First-principles data

We ran TASK on ordered Sb2S0.5Se1.5Te in R3m (biaxially strained by -1% in the (0001) plane) and found that its calculated bandgap energy is 0.70 eV.
We ran DFT-r2SCAN on Pt5Ag2Zn in I4/mmm and found that its main component Vzz of the EFG tensor at Ag is -2.58 ×10²¹ V/m², its EFG asymmetry (Ag) is 0.00, its main component Vzz of the EFG tensor at Zn is -1.19 ×10²¹ V/m², its EFG asymmetry (Zn) is 0.00, its magnitude of the Zn quadrupole coupling constant is 3.50 MHz and its maximum zinc nuclear quadrupole resonance (NQR) frequency is 1.05 MHz.
We ran DFT-r2SCAN on HfZrNiP in P21/m and found that its density of states at the Fermi level with spin-orbit coupling is 0.64 per eV per atom and its binding energy per atom relative to free atoms (SOC included) is 5.94 eV atom⁻¹.
We ran DFT-r2SCAN on mu-Ta6Fe7 and found that its normalized volume derivative of the magnetic moment, (V/M)(dM/dV) is 1.51 and its bulk modulus is 193 GPa.
We ran DFT-r2SCAN on Au2Al in Pnnm and found that its atomic volume is 16.4 Å^3/atom.
When Ba2N2Br in C2/c (ε = -2.4% along [100], all other strain components zero) is calculated with DFT-PBEsol, the lowest q = 0 optical phonon frequency ν_opt (minus sign if imaginary) is 65.76 cm^-1.
In the lab, AlN (P63mc) shows a thermal conductivity of 260 W/(m K) (ceramic, >99.8% purity). We ran PET-MAD-S 1.6 (machine-learned potential) on AlN in F-43m and found that its κl,avg (300 K) is 293.8 W m⁻¹ K⁻¹ and its orientation-averaged phonon thermal conductivity at 300 K for isotopically pure material is 294.2 W m⁻¹ K⁻¹.
We ran DFT-r2SCAN on Ba2CuGa7 in P4mm and found that its volume-specific absorption cross-section σ_abs/V of a small sphere in H₂O (400–700 nm) is 14 μm²/μm³ and its volume-specific absorption cross-section σ_abs/V of a small sphere in H₂O (700–1350 nm) is 5.9 μm²/μm³.